Computed values

PbGe3O8 (space group C2/m), +0.8% uniaxial strain along [010] by SCAN => electron effective mass 0.17 electron masses
NaZnHf2F11 (space group C2/m) by r2SCAN meta-GGA => electron effective mass 1.60 electron masses
LaYV2O8 (space group I-4m2) by r2SCAN meta-GGA => electron effective mass 1.30 electron masses
Sm2HfS5 (space group Pnma) by r2SCAN meta-GGA => electron effective mass 0.65 electron masses